Calculated properties

Q: What does r²SCAN+rVV10 shifted to the HSE06 gap give for KLuSe2 in R-3m?
A: The n_o(589 nm) is 2.46 and the index of refraction for c-polarized light (589 nm) is 2.30.

Q: What does r²SCAN give for C₅Ti₈ in R3̄m?
A: The one-dimensional rms displacement of Ti atoms at 0 K is 0.037 Å and the one-dimensional rms displacement of C atoms at 0 K is 0.052 Å.

Q: What does r²SCAN+rVV10 give for Mn3AsPo2 in I4/mmm?
A: The bulk modulus B_0 is 23 GPa.

Task: estimate the r²SCAN result for Ru6ZnP4 in P-6m2.
Answer: real part of the dielectric function at 633 nm 5.9 and imaginary relative permittivity (2nk) at 633 nm 26